When amorphous Ge39Sb23S38 is calculated with r2SCAN with HSE06's shift (remark: a learned potential made the glass; this method failed a lab check: Tauc gap, between like materials), the calculated optical gap E_opt from Tauc extrapolation is 0.682 eV.
When amorphous Hf61Al22Sc9Y8 oxynitride with 9% N is calculated with r2SCAN with HSE06's shift (remark: a learned potential made the glass), the calculated optical gap E_opt from Tauc extrapolation is 4.595 eV and the refractive index (633 nm) is 2.076.
We ran r2SCAN with HSE06's shift on amorphous Zr50La29Hf21 oxide (remark: a learned potential made the glass) and found that its calculated optical gap E_opt from Tauc extrapolation is 5.172 eV and its refractive index (633 nm) is 2.129.
When amorphous As26In12Te62 is calculated with r2SCAN with HSE06's shift (remark: a learned potential made the glass; this method failed a lab check: Tauc gap, between like materials), the calculated optical gap E_opt from Tauc extrapolation is 0.725 eV.
We ran r2SCAN with HSE06's shift on amorphous Zr63Si29Ti8 oxide (remark: a learned potential made the glass) and found that its calculated optical gap E_opt from Tauc extrapolation is 4.688 eV and its refractive index (633 nm) is 1.996.
We ran r2SCAN with HSE06's shift on amorphous Al50Si28Y22 oxynitride with 20% N (remark: a learned potential made the glass) and found that its calculated optical gap E_opt from Tauc extrapolation is 5.07 eV and its refractive index (633 nm) is 1.799.
When non-crystalline Si15.7B15.3Al8.2O49.3N11.6 is calculated with r2SCAN with HSE06's shift (remark: a learned potential made the glass), the calculated optical gap E_opt from Tauc extrapolation is 6.106 eV and the refractive index (633 nm) is 1.592.
We ran r2SCAN with HSE06's shift on amorphous Hf39Si38Zr23 oxide (remark: a learned potential made the glass) and found that its calculated optical gap E_opt from Tauc extrapolation is 5.689 eV and its refractive index (633 nm) is 1.864.
When amorphous Hf44La29Zr27 oxide is calculated with r2SCAN with HSE06's shift (remark: a learned potential made the glass), the calculated optical gap E_opt from Tauc extrapolation is 5.370 eV and the refractive index (633 nm) is 2.085.
When non-crystalline Zr15.6Ta8.1Si5.2Y3.6O67.4 is calculated with r2SCAN with HSE06's shift (remark: a learned potential made the glass), the calculated optical gap E_opt from Tauc extrapolation is 5.052 eV and the refractive index (633 nm) is 2.034.
When non-crystalline germanium-antimony-selenium (29 at.% Ge, 20 at.% Sb and 51 at.% Se) is calculated with r2SCAN with HSE06's shift (remark: a learned potential made the glass; this method failed a lab check: Tauc gap, between like materials), the calculated optical gap E_opt from Tauc extrapolation is 0.821 eV.
When non-crystalline germanium-antimony-selenium (28 at.% Ge, 39 at.% Sb and 33 at.% Se) is calculated with r2SCAN with HSE06's shift (remark: a learned potential made the glass; this method failed a lab check: Tauc gap, between like materials), the calculated optical gap E_opt from Tauc extrapolation is 0.444 eV.
We ran r2SCAN with HSE06's shift on amorphous Hf77Zr13Lu5Si5 oxide (remark: a learned potential made the glass) and found that its calculated optical gap E_opt from Tauc extrapolation is 5.391 eV and its refractive index (633 nm) is 2.079.
We ran r2SCAN with HSE06's shift on non-crystalline germanium-tellurium-selenium-sulfur (13 at.% Ge, 11 at.% Te, 27 at.% Se and 49 at.% S) (remark: a learned potential made the glass; this method failed a lab check: Tauc gap, between like materials) and found that its calculated optical gap E_opt from Tauc extrapolation is 1.584 eV.
We ran r2SCAN with HSE06's shift on amorphous Ge34Ga21Se45 (remark: a learned potential made the glass; this method failed a lab check: Tauc gap, between like materials) and found that its calculated optical gap E_opt from Tauc extrapolation is 0.909 eV.
When Si0.72Al0.28O0.989N0.581 glass is calculated with r2SCAN with HSE06's shift (remark: a learned potential made the glass), the calculated optical gap E_opt from Tauc extrapolation is 5.369 eV and the refractive index (633 nm) is 1.735.